DFT results

| Crystal | Symmetry | Case | Functional | Grain-interior phonon thermal conductivity parallel to a at 100 nm grain size [W m-1 K-1] | Grain-interior phonon thermal conductivity parallel to b at 100 nm grain size [W m-1 K-1] | Lattice thermal conductivity κ_L of an individual 100 nm crystallite along the c axis [W m-1 K-1] |
|---|---|---|---|---|---|---|
| SmMoO4F | P21/c, no. 14 | at 300 K | DFT-r2SCAN | 1.7 | 1.4 | 1.9 |
| Cs2UO2Se2 | C2/m, no. 12 | at 300 K | r2SCAN+rVV10 | 0.98 | 1.8 | 0.74 |